PBEsol gives Ti₃Cr₂ in R-3m, #166 an energy of formation of 0.00 eV per atom. r2SCAN predicts that FeNiPd₁₄ in Amm2, #38 has a plasma frequency of 4.59 eV, a rms Fermi velocity of 3.46 ×10⁵ m/s, a resistivity times mean free path of 10.7 ×10⁻¹⁶ Ω m², a lowest plasma frequency of 3.76 eV, a highest plasma frequency of 5.26 eV and a resistivity times mean free path along best axis of 8.24 ×10⁻¹⁶ Ω m².